r2SCAN predicts that wolframite-type ScTaO4 (-2% uniaxial strain along [010]) has a static dielectric constant of 22.3.
PBE0 gives NaAlSi6O(CN2)4N6 in P21 a static dielectric constant of 5.9.
r2SCAN+U and HSE06 gives LuV2O6 in P-1 a static dielectric constant of 17.5.
r2SCAN predicts that Bi(SO4)F in C2/m has a static dielectric constant of 15.4.
PBEsol gives Bi2O2ClBr in P4mm a static dielectric constant of 38.3.
PBEsol predicts that Ti2N2S in Cmc21 (+1% uniaxial strain along [001]) has a static dielectric constant of 15.0.
r2SCAN predicts that ordered Cd0.25Zn0.75S in P-43m has a static dielectric constant of 8.8.
r2SCAN and r2SCAN+rVV10 gives KSbSe2 in P-1 a static dielectric constant of 25.7.
PBEsol predicts that Li2Sc2STe3 in C2 has a static dielectric constant of 8.7.
r2SCAN+U and HSE06 predicts that NiV3O8 in C2 has a static dielectric constant of 6.8.
PBEsol gives Li2CaI4 in C2/m a static dielectric constant of 6.2.
r2SCAN gives Ba2TlTaO6 in Fm-3m a static dielectric constant of 41.4.
PBEsol predicts that BaMgTe2 in Cm has a static dielectric constant of 15.8.
r2SCAN predicts that CaSc2ZrO6 in R3 has a static dielectric constant of 17.5.
r2SCAN+D3(BJ)-ATM gives Zr2Pt2GaBi in I-42d (remark: doubtful) a static dielectric constant of 21.7.
r2SCAN and r2SCAN+rVV10 gives Ba2MgSnS5 in Cmc21 a static dielectric constant of 12.4.
r2SCAN gives ZnAl2HfO6 in R3 a static dielectric constant of 14.8.
r2SCAN gives La2Hf2O5S2 in I4/mmm a static dielectric constant of 15.1.
r2SCAN gives ScAlCTe in Pna21 a static dielectric constant of 23.4.
r2SCAN+U and HSE06 gives Y2CoTiO6 in P21/c a static dielectric constant of 23.7.
PBEsol predicts that CaSnTeO6 in P312 has a static dielectric constant of 9.6.
r2SCAN predicts that BaSeO3 in Pnma has a static dielectric constant of 9.2.
r2SCAN and r2SCAN+rVV10 predicts that WO(P2O7) in C2/m has a static dielectric constant of 9.6.
PBEsol gives Ga2Te5 in I4/m (+2.4% uniaxial strain along [001]) (remark: doubtful) a static dielectric constant of 25.4.
r2SCAN predicts that Ca2PdO4 in Pbam has a static dielectric constant of 12.3.
r2SCAN gives AlTaO4 in Pnc2 a static dielectric constant of 20.4.
r2SCAN+D3(BJ) gives SrO2 in Cmcm (+2.25% uniaxial strain along [001]) a static dielectric constant of 6.9.
r2SCAN0 gives La2W3O12 in Ia-3d a static dielectric constant of 8.1.
PBEsol predicts that Rb3SeO4F in P-43m has a static dielectric constant of 6.2.
r2SCAN gives TiSn9O20 in C2/m a static dielectric constant of 14.7.
r2SCAN and r2SCAN+rVV10 predicts that Ba2HfTe2S2 in I4/mmm has a static dielectric constant of 25.4.
PBEsol predicts that Li2TlAsCl6 in R-3 has a static dielectric constant of 18.6.